compound	space group	system	functional	remark	result
monoclinic K₂ScPaS₄	P2/m	-	r2SCAN	-	E$_{f}$ -1.87 eV atom⁻¹
Ba2Al3BS8	Pm	-	r2SCAN	-	mean atomic volume 24.8 Å^3/atom
HfO2	Pca21	Si on Hf's site next to a vacancy of O	HSE06	-	net magnetic moment of the defect with charge +2 0 μ_B; net magnetic moment of the defect with charge +1 1 μ_B; net magnetic moment of the defect with charge 0 0 μ_B; net magnetic moment of the defect with charge -1 1 μ_B; net magnetic moment of the defect with charge -2 0 μ_B; net magnetic moment of the defect with charge -3 1 μ_B
rhombohedral MgCN$_{2}$	#166	-	HSE06	-	computed minimum vertical gap between the valence and conduction bands 5.91 eV; computed band-gap energy (incl. SOC) 5.08 eV
triclinic C$_{12}$H$_{8}$Cu$_{3}$N$_{14}$O$_{6}$	#2	-	r²SCAN+rVV10	-	average Bader charge of Cu 1.17 e; average Bader charge of C 0.45 e; average Bader charge of O -1.03 e; average Bader charge of N -0.27 e; average Bader charge of H 0.14 e
trigonal Pb$_{2}$TeI$_{2}$	#164	-	r²SCAN+rVV10	-	average electron effective mass 0.30 m_0
hexagonal CeOBr$_{2}$	#194	-	Boltzmann equation in r²SCAN+rVV10	-	coherence fraction κ$_{C}$/(κ$_{P}$ + κ$_{C}$) at 300 K from r2SCAN BTE calculations 2.37 %; κ$_{L}$,max/κ$_{L}$,min at 300 K (r2SCAN, BTE) 3.95; smallest principal value of the lattice thermal conductivity tensor at 300 K from the Boltzmann transport equation with r²SCAN 1.15 W m-1 K-1; average phonon broadening relative to mode frequency at 300 K from the BTE with the r2SCAN functional 2.44 %; average lattice thermal conductivity at 300 K from the Boltzmann transport equation with r2SCAN 3.42 W m-1 K-1
NiCoMnTe3	P21/m	-	r²SCAN+rVV10	-	magnetic moment 0.00 μB per atom
trigonal In$_{2}$TeO$_{6}$	#150	T/K = 300	r2SCAN	-	a-axis lattice thermal conductivity 8.2 W m-1 K-1; κ$_{lat}$ (b axis) 8.2 W m-1 K-1; lattice thermal conductivity along the c axis 8.5 W m-1 K-1
rhombohedral ordered Hf$_{1.5}$Zr$_{0.5}$Se$_{3}$	#148	-	r2SCAN	-	mean atomic volume 23.2 Å^3/atom
orthorhombic Y$_{4}$Au$_{3}$Si	#25	-	r2SCAN	metallic, and in good metals electrons carry most of the heat	bulk-to-shear modulus ratio 3.10; longitudinal sound velocity 3.84 km/s; transverse wave speed c$_{T}$ 1.83 km/s; average speed of sound 2.05 km/s; Debye temperature T$_{D}$ 213 K; minimum lattice thermal conductivity 0.51 W m-1 K-1
tetragonal MgZr$_{3}$Ru$_{2}$	#123	-	r2SCAN	-	E$_{f}$ -0.42 eV atom⁻¹
MgMnSc4S8	R3m	-	r2SCAN	-	m$_{h}$* (ab plane) 11 m_0; m$_{h}$* along c 37 m_0
monoclinic YGeF$_{7}$	#14	T/K = 600	r2SCAN	-	frequency ω at which the normalized cumulative κ$_{L}$ reaches 50% 53 1/cm; frequency ω at which the normalized cumulative κ$_{L}$ reaches 90% 197 1/cm
Cs2InPuCl6	P21/c	-	r²SCAN+U	-	magnetic moment 0.50 μB per atom
tetragonal Cs$_{2}$OsBrCl$_{5}$	#107	-	r²SCAN+rVV10	-	V$_{zz}$(Br) 37.0 ×10²¹ V/m²
tetragonal SrMgRhZn$_{2}$	#123	-	r2SCAN	-	reflectance at 450 nm 34 %; reflectance at 550 nm 39 %; reflectance at 633 nm 37 %; reflectance at 650 nm 36 %
orthorhombic BaPtInSn$_{2}$	#44	-	HSE06	-	computed band gap 0.00 eV
rhombohedral CaIr$_{3}$Ge$_{7}$	#167	-	r2SCAN	-	interband ε$_{2}$ at 3 eV 20; interband ε$_{2}$ at 5 eV 15
trigonal Mg$_{3}$Ru$_{3}$Ga$_{2}$B	#157	gallium-site indium, substituted fraction x = 1/6	r2SCAN	-	energy of substitution 1.00 eV
orthorhombic AgSb$_{2}$Te$_{3}$	#71	-	r²SCAN+rVV10	-	compression modulus 55 GPa
HfTi3MoC5	R3m	-	PBEsol	-	mean atomic volume 10.4 Å^3/atom
orthorhombic NbRuB$_{3}$	#63	-	r2SCAN	-	magnetic moment 0.00 μB per atom
orthorhombic Y$_{2}$NiIn$_{2}$Sn$_{4}$(151) slab	#65	ISPIN = 1	r2SCAN	-	work function Φ 4.01 eV
SrCaMgPAs	Cmc21	at 0.5 GPa	HSE06	-	computed E$_{g}$ (direct) 2.007 eV
trigonal BaTaTeO$_{6}$	#163	-	HSE06	-	computed band-gap energy (incl. SOC) 0.00 eV
orthorhombic BaHfAg$_{4}$	#51	-	r2SCAN	-	E$_{f}$ -0.16 eV atom⁻¹
monoclinic Cd$_{2}$OS	#8	-	HSE06 + SOC	-	S (undoped, highest-σ direction, 900 K) -152 uV/K; undoped Seebeck coefficient along the second-best conducting direction at 900 K -667 uV/K; intrinsic Seebeck coefficient along the least conductive principal axis at 900 K -685 uV/K
Mo (100) contact to monolayer WSSe (S side down)	-	-	r²SCAN+rVV10 with HSE06 band edges	this method failed a lab check: a barrier's change between two contacts, against spectra	electron barrier height 0.535 eV; hole barrier height 1.39 eV
orthorhombic La$_{2}$Ru$_{2}$Zn	#71	-	r²SCAN+rVV10	-	average DOS within approximately ±0.2 eV of the Fermi level 0.566 states/eV per atom
monoclinic RbGaCr$_{2}$O$_{8}$	#12	oxygen-site fluorine, 4i Wyckoff site with reduced coordinates (0.32, 0, 0.88)	r²SCAN with HSE06 band edges	further charges may be stable	unpaired electron count at charge +1 0.00; unpaired electron count at charge 0 1
rhombohedral Ba$_{2}$Pd$_{6}$BP	#166	-	r2SCAN	-	ε′(633 nm) -0.14; imaginary dielectric function ε$_{2}$(633 nm) 18